Simulation summary

With DFT-LDA, we obtain for tetragonal Nb5Ge3 a magnetic moment of 0.00 μB per formula unit. With r2SCAN meta-GGA, we obtain for Sn6ON7 (space group R3m) a magnetic moment of 0.00 μB per formula unit. Calculations on the Ac-Rh-In compound AcRhIn5 (space group P4/mmm) with r2SCAN meta-GGA yield a magnetic moment of 0.00 μB per formula unit. Calculations on SrBi3Fe3TiO12 (space group R3) with r2SCAN+U yield a magnetic moment of 0.00 μB per formula unit. Calculations on barium platinum iridium oxide (Ba2PtIrO6) (space group P-3m1) with DFT (PBEsol) (remark: the magnetic order is undecided) yield a magnetic moment of 0.00 μB per formula unit. Calculations on the Li-Pd-Au compound Li2Pd3Au7 (space group Fmmm) with r2SCAN meta-GGA yield a magnetic moment of 0.00 μB per formula unit. With r2SCAN+rVV10, we obtain for Ac2HfN2Se2 (space group I4/mmm) a magnetic moment of 0.00 μB per formula unit. Calculations on HfVTi3S10 (space group P3m1) with r2SCAN+D3(BJ) (remark: another spin order may be lower) yield a magnetic moment of 1.01 μB per formula unit.